First-principles data

* NiSiH6 (P4/mmm, tetragonal): rev-vdW-DF2 volume of the unit cell (8 atoms) 67.64 Å³